Q: What does rigid-ion Morse (force field) give for Sn₂TiSi₃O₁₂ (No. 3)?
A: The volume of the conventional unit cell is 292.9 Å³ and the number of atoms in the cell is 18.

Q: What does DFT-PBEsol give for Al₂Ag₃Sr (No. 191)?
A: The volume of the conventional unit cell (6 atoms) is 120.7 Å³ and the volume per atom is 20.11 Å³.

Q: What does MACE-MPA-0 (machine-learned potential) give for Ir₇GeSi (No. 156)?
A: The volume of the conventional unit cell (9 atoms) is 134.6 Å³.

Task: estimate the DFT-r2SCAN result for Ag₂SiP₂ (No. 122).
Answer: volume of the conventional unit cell (Z = 4) 367.0 Å³